[DFT-PBE] orthorhombic Cd2 Hg1 Te3 in C222: volume of the unit cell (Z = 4) = 874.7 Å³
[PET-OMat-S (machine-learned potential)] tetragonal Ag3 Ba2 Ge4 Li1 in P4̄m2: volume of the unit cell = 237.4 Å³, number of atoms in the cell = 10
[PET-OMat-S (machine-learned potential)] trigonal C1 Ge5 Sn2 in P3m1: volume of the unit cell (Z = 1) = 191.3 Å³
[TM] tetragonal Nb2 W1 in I4/mmm: volume of the unit cell = 102.4 Å³, number of atoms in the cell = 6
[rVV10] trigonal As1 I4 P3 Te4 in P3m1: volume of the unit cell = 374.8 Å³, number of atoms in the cell = 12, volume per atom = 31.23 Å³
[mBEEF] tetragonal As4 Ba2 Mg1 Zn1 in I4̄m2: volume of the unit cell = 415.1 Å³, number of formula units Z = 2
[DFT-r2SCAN] rhombohedral Ca1 F6 K2 Pd1 in R3̄: volume of the unit cell (hexagonal axes, 30 atoms) = 480.6 Å³, volume per atom = 16.02 Å³
[r2SCAN+rVV10] Na2Pb2TeSe2 in R3m: volume of the unit cell (hexagonal axes) = 614.2 Å³, number of formula units Z = 3